crystal  symmetry  method  unit cell volume (hexagonal axes) [Å³]  number of atoms in the cell
rhombohedral Bi2HgTe4  R-3m  optB88-vdW  705.2  21